r2SCAN meta-GGA run on Li3TlCl6 [R3] finished: field gradient Vzz (Tl) = 1.49 ×10²¹ V/m², field gradient's asymmetry (Tl) = 0.00
r2SCAN meta-GGA run on Ca4Pd2Au5 [P2/m] finished: field gradient Vzz (Pd) = 11.4 ×10²¹ V/m², field gradient's asymmetry (Pd) = 0.41, quadrupole coupling size (Pd) = 181 MHz, highest NQR line (Pd) = 52.8 MHz
r2SCAN meta-GGA run on PdAgGa4 [Fddd] finished: field gradient Vzz (Ga) = 6.26 ×10²¹ V/m², field gradient's asymmetry (Ga) = 0.37, quadrupole coupling size (Ga) = 25.9 MHz, highest NQR line (Ga) = 13.2 MHz
r2SCAN meta-GGA run on MgPdAuGa [Pmmm] finished: field gradient Vzz (Mg) = -0.70 ×10²¹ V/m², field gradient's asymmetry (Mg) = 0.09, quadrupole coupling size (Mg) = 3.35 MHz, highest NQR line (Mg) = 1.00 MHz, field gradient Vzz (Pd) = 2.26 ×10²¹ V/m²